crystal  space group  case  theory  remark  result
Sr3Al2Hf3O12  R3  neutral O interstitial, 40-atom cell, from the pure elements  r2SCAN meta-GGA  doubtful: the cells may differ in a second way, such as a distortion that only some of them made, so their differences needn't come from the stated change  E_f 0.00 eV
ZnSnSb₂(110)/GaSb(110)  -  -  HSE06 hybrid DFT  not checked against measurements  valence band step from GaSb to ZnSnSb₂ 0.07 eV; conduction band step from GaSb to ZnSnSb₂ -0.22 eV
EuGe₃  P6₃/mmc  -  r2SCAN meta-GGA  -  formation enthalpy -0.36 eV per atom
Mg2AgAlSe4  I-42m  +2.4% biaxial strain in the (001) plane  DFT-LDA  -  average volume per atom 24.5 Å³ per atom
CuCo₃(PO₄)₄  Pm  at T = 600 K  r²SCAN+U  -  frequency at 50% cumulative lattice thermal conductivity for 100 nm grains 75 cm-1; frequency at 90% cumulative lattice thermal conductivity for 100 nm grains 239 cm-1
C₁₁H₈BrNO₃  P1̄  -  r²SCAN+rVV10  -  band gap pressure coefficient -33.4 meV/GPa; calculated volumetric deformation potential of the energy gap 0.44 eV; calculated V(∂E_g^dir/∂V) 0.50 eV; B 13.2 GPa
MnGeO₄  Cmmm  -  r²SCAN+U  -  highest phonon frequency ω_max 846 cm-1; arithmetic mean of the phonon frequencies 448 cm-1; θ_D (from mean phonon frequency) 860 K; phonon zero-point energy E_ZP 83.4 meV per atom; specific isochoric heat capacity c_v at T = 298 K 0.531 kJ/(kg K)
Mo₂Ru₆B  Fm3̄m  -  r2SCAN meta-GGA  -  C11 497 GPa; C12 208 GPa; C44 175 GPa